DFT results

Within PET-OMat-S (machine-learned potential), rhombohedral LiCo₇O₈ in R3̄m (remark: doubtful) is found to have a unit cell volume (hexagonal axes, Z = 3) of 459.2 Å³.

Within r2SCAN, cubic Zr₄GaN₃ in Pm3̄m is found to have a volume of the unit cell of 113.0 Å³ and a number of formula units Z of 1.

AuRhSe2 in P63/mmc was studied in mBEEF, where its volume of the unit cell equals 175.0 Å³ and its number of atoms in the cell equals 8.

Within HSEsol, MgCu2-type ZrV₂ is found to have a unit cell volume of 407.5 Å³, a number of formula units Z of 8 and a volume per atom of 16.98 Å³.